First-principles data

Formula & Symmetry & Method & Result \\
\hline
Pd2Ga3 & P-3m1 & r2SCAN+D3(BJ) & unit cell volume 79.60 Å³; number of formula units Z 1; volume per atom 15.92 Å³ \\
AgMnI$_{4}$ & I$\bar{4}$, no. 82 & r2SCAN+U+rVV10 & unit cell volume (12 atoms) 437.5 Å³ \\
Y$_{3}$Zr$_{2}$Sn$_{2}$Sb & Cmcm, no. 63 & r²SCAN & unit cell volume 820.8 Å³; number of formula units Z 4 \\
Sc2GeSb2Te7 & P-3m1 & r2SCAN+rVV10 & unit cell volume (12 atoms) 369.4 Å³; volume per atom 30.78 Å³ \\
Co4Ni3Pd & P-6m2 & EAM (force field) & unit cell volume (Z = 1) 92.83 Å³; volume per atom 11.60 Å³ \\
TaPt$_{6}$Al & P4/mmm, no. 123 & PBEsol & unit cell volume (Z = 1) 120.2 Å³ \\
Nb$_{4}$Co$_{3}$RuAl$_{2}$ & C2, no. 5 & PBEsol & unit cell volume 291.2 Å³; number of formula units Z 2 \\
Ti$_{2}$IrB$_{2}$ & P4/mbm, no. 127 & rMS-RPBEl & unit cell volume 111.4 Å³; number of formula units Z 2 \\